## PdGa on diamond(001)
r2SCAN with HSE06 band edges results
remark: this method failed its lab check
electron barrier height: 4.70 eV
hole barrier height: 0.60 eV

## ZrGe2 contact to c-BN(001)
r2SCAN with HSE06 band edges results
remark: this method failed its lab check
electron barrier height: 2.93 eV
hole barrier height: 2.86 eV

## cubic NiMnSb(110)/orthorhombic Ag2SO4(011) contact
r2SCAN+rVV10 with HSE06 band edges results
remark: this method failed a lab check: a barrier's change between two metals on one substrate
electron barrier height: 1.01 eV
hole barrier height: 2.16 eV

## cubic RuAl(100)/monoclinic Ga4GeO8(20-1) contact
r2SCAN+rVV10 with HSE06 band edges results
remark: this method failed a lab check: a barrier's change between two metals on one substrate
electron barrier height: 1.09 eV
hole barrier height: 3.15 eV

## hexagonal Hf(0001)/orthorhombic InGaN2(010) [wurtzite (10-10)] contact
r2SCAN+rVV10 with HSE06 band edges results
remark: this method failed a lab check: a barrier's change between two metals on one substrate
electron barrier height: 0.11 eV
hole barrier height: 1.49 eV

## cubic NiMnSb(111)/hexagonal BN(0001) contact
r2SCAN+rVV10 with HSE06 band edges results
remark: this method failed a lab check: a barrier's change between two metals on one substrate
electron barrier height: 1.42 eV
hole barrier height: 4.09 eV

## cubic ZrN(100)/cubic CaTe(100) contact
r2SCAN+rVV10 with HSE06 band edges results
remark: this method failed a lab check: a barrier's change between two metals on one substrate
electron barrier height: 0.0409 eV
hole barrier height: 1.98 eV

## hexagonal AlB2(0001)/sulvanite-type Cu3VSe4(110) contact
r2SCAN+rVV10 with HSE06 band edges results
remark: this method failed a lab check: a barrier's change between two metals on one substrate
electron barrier height: 0.89 eV
hole barrier height: 0.80 eV